Simulation summary

r2SCAN run on orthorhombic YSc3 (space group Imm2, #44) finished: site moments (Y) = 0.31 μB
r2SCAN run on rhombohedral Nb2Mn3Co (space group R-3m, #166) finished: calculated band gap = 0.00 eV
r2SCAN run on tetragonal MgPd5Te (space group P4/mmm, #123) finished: mean interband ε2 from 800 to 2500 nm = 46
PBEsol+DMFT at 600 K with a fixed double counting, paramagnetic run on cubic ZnV4S8 (space group F-43m, #216), double counting: fixed, bands: pbesol, kelvin: 600 finished: paramagnet's gap by DMFT = 0.0 eV, paramagnet's largest lasting local moment along one axis by DMFT = 0.98 μB, largest instantaneous local moment along one axis by DMFT = 2.00 μB